[r2SCAN with HSE06 band edges] Al2Ge2O7 in C2/c, #15, oxygen interstitial: transition level ε(+/0) measured from the VBM = 2.41 eV, transition level ε(+/0) measured down from the CBM = 3.21 eV, transition level ε(0/-) measured from the VBM = 2.67 eV, transition level ε(0/-) measured down from the CBM = 2.96 eV
[DD-RSH-CAM] orthorhombic calcium titanate in Pnma, #62, lithium substituting for calcium (remark: By its imaginary polar vibration the perfect crystal would distort at 0 K, and these numbers are for the undistorted form): transition level ε(2+/+) measured from the VBM = 1.42 eV, transition level ε(2+/+) measured down from the CBM = 3.52 eV, transition level ε(+/-) measured from the VBM = 1.52 eV, transition level ε(+/-) measured down from the CBM = 3.42 eV
[HSE06] In2Se3 in Cc, In vacancy, site 4a at 0 0.08 0 (remark: further charges may be stable): transition level ε(+/0) measured from the VBM = 0.20 eV, transition level ε(+/0) measured down from the CBM = 1.28 eV, transition level ε(0/-) measured from the VBM = 0.46 eV, transition level ε(0/-) measured down from the CBM = 1.03 eV
[r2SCAN with HSE06 band edges] wurtzite zinc oxide in P63mc, #186, germanium substituting for zinc (remark: further charges may be stable): transition level ε(2+/+) measured from the VBM = 2.40 eV, transition level ε(2+/+) measured down from the CBM = 0.13 eV, transition level ε(+/0) measured down from the CBM = 0.03 eV
[r2SCAN with HSE06 band edges] AgHg2AlS4 in I-42m, La on Hg's site: transition level ε(+/0) measured from the VBM = 1.56 eV, transition level ε(+/0) measured down from the CBM = 0.01 eV
[HSE06] diamond-cubic germanium in Fd-3m, #227, germanium vacancy neighboring an interstitial lithium atom (remark: the atom fills the vacancy): transition level ε(0/-) measured from the VBM = 0.07 eV, transition level ε(0/-) measured down from the CBM = 0.68 eV, transition level ε(-/2-) measured from the VBM = 0.31 eV, transition level ε(-/2-) measured down from the CBM = 0.44 eV, transition level ε(2-/3-) measured from the VBM = 0.46 eV, transition level ε(2-/3-) measured down from the CBM = 0.29 eV
[r²SCAN] β-gallium oxide in C2/m, #12, iron substituting for gallium neighboring sulfur substituting for oxygen (remark: Fe_Ga–S_O(+6) may not be converged; Fe_Ga–S_O(+5) may not be converged; the host may rearrange around Fe_Ga–S_O(+5); the host may rearrange around Fe_Ga–S_O(+6)): transition level ε(6+/5+) measured from the VBM = -0.21 eV
[r2SCAN with HSE06 band edges] antifluorite beryllium carbide, lithium substituting for beryllium: transition level ε(0/-) measured from the VBM = 0.05 eV, transition level ε(0/-) measured down from the CBM = 1.86 eV